First-principles data

Formula; Symmetry; System; Functional; Result
orthorhombic RuLa3; Cmcm, orthorhombic; -; r2SCAN meta-GGA; average volume per atom 31.6 A^3/atom
CuInCr4S8; F-43m; -; HSE06 hybrid DFT; calculated Eg^dir 1.84 eV
rhombohedral Pu3K4SbS8; R-3m, rhombohedral; -; r2SCAN+rVV10 shifted to the HSE06 gap; "n(E ⊥ c) at 589 nm 2.56; refractive index for 589 nm light polarised parallel to the c-axis 2.20"
CsIn2SbAs; Pmmn; spin-orbit: if heavy; the Boltzmann equation for a metal (r2SCAN, scaled by Ziman's formula, with PBEsol's spin-orbit correction); phonon-limited resistivity at 77 K from the Ziman formula (r2SCAN, including any spin-orbit correction) 10.96 μΩ-cm